TiRh4Ga3 (space group #123) / r²SCAN / volume of the conventional unit cell 110.2 Å³ / number of atoms in the cell 8 / volume per atom 13.78 Å³
In5Al (space group #140) / r²SCAN / volume of the conventional unit cell (Z = 4) 612.5 Å³
Al5NP2As2 (space group #160) / GFN1-xTB (tight binding) / volume of the conventional unit cell (hexagonal axes, Z = 3) 591.3 Å³ / volume per atom 19.71 Å³
CrSi (chromium monosilicide) (space group #198) / r²SCAN / volume of the conventional unit cell 98.72 Å³ / number of formula units Z 4
Cs2NiF6 (caesium hexafluoronickelate(IV)) (space group #225) / GGA-PBEsol / volume of the conventional unit cell 687.7 Å³ / number of formula units Z 4
Pd3Pt5Ag (space group #44) / HSE12s / volume of the conventional unit cell 272.7 Å³ / number of formula units Z 2
Na2FeTeO6 (space group R3) / r2SCAN+U / volume of the conventional unit cell (hexagonal axes, Z = 3) 367.5 Å³
Pd5CuIn2 (space group #123) / revTPSS / volume of the conventional unit cell 121.8 Å³ / number of formula units Z 1
SrCu2Sn2 (space group I4/mmm) / r²SCAN / volume of the conventional unit cell 224.8 Å³ / number of formula units Z 2 / volume per atom 22.48 Å³
chalcopyrite BeGeN2 / GGA-PBEsol / volume of the conventional unit cell (Z = 4) 147.0 Å³
Sc4CoSb (space group #15) / r2SCAN+rVV10 / volume of the conventional unit cell 516.6 Å³ / number of formula units Z 4 / volume per atom 21.53 Å³
MnThI6 (space group #12) / r2SCAN+U / volume of the conventional unit cell (Z = 4) 1588 Å³
Ba6Nb3Mo4O21 (space group #148) / r²SCAN / volume of the conventional unit cell (hexagonal axes, Z = 6) 2789 Å³
PdPtSi2S6 (space group Cm) / rev-vdW-DF2 / volume of the conventional unit cell 414.6 Å³ / number of atoms in the cell 20 / volume per atom 20.73 Å³
Sr3BPO3 (space group #194) / MS-PBEl / volume of the conventional unit cell (Z = 2) 315.6 Å³
Cu2SnSb (space group #187) / GGA-PBEsol / volume of the conventional unit cell 74.39 Å³ / number of formula units Z 1 / volume per atom 18.60 Å³
CoAg (space group #187) / GGA-PBE / volume of the conventional unit cell (2 atoms) 29.23 Å³ / volume per atom 14.62 Å³
InS (indium(II) sulfide) (space group #58) / r²SCAN / volume of the conventional unit cell (8 atoms) 198.8 Å³ / volume per atom 24.85 Å³
Ba3SrPd4Ag2 (space group C2) / GAM / volume of the conventional unit cell 591.2 Å³ / number of formula units Z 2 / volume per atom 29.56 Å³
NbWTa2Te8 (space group #25) / r2SCAN+rVV10 / volume of the conventional unit cell 325.2 Å³ / number of atoms in the cell 12
TeAsBr (space group #156) / r2SCAN+rVV10 / volume of the conventional unit cell 86.22 Å³ / number of atoms in the cell 3
Li4MoO5 (space group #2) / r²SCAN / volume of the conventional unit cell (Z = 2) 175.4 Å³
spinel cadmium gallium oxide / r2SCANh / volume of the conventional unit cell 632.8 Å³ / number of formula units Z 8 / volume per atom 11.30 Å³
Cu4Mo5O17 (space group P-1) / r²SCAN / volume of the conventional unit cell 624.5 Å³ / number of formula units Z 2 / volume per atom 12.01 Å³